tetragonal FeMnNb6 (I4/mmm)
functional: DFT-r2SCAN
E_hull: 73 meV/atom
cohesive energy per atom: 5.76 eV atom⁻¹
N(E_F): 0.90 per eV per atom
Sommerfeld constant without mass enhancement: 17.04 mJ/(mol K²)
ρ_calc: 8.33 g cm⁻³

tetragonal Zn5ZrY4 (P4/mmm)
functional: DFT-r2SCAN
E_hull: 17 meV/atom
cohesive energy per atom: 3.31 eV atom⁻¹
N(E_F): 0.76 per eV per atom
Sommerfeld constant without mass enhancement: 17.9 mJ/(mol K²)
ρ_calc: 5.91 g cm⁻³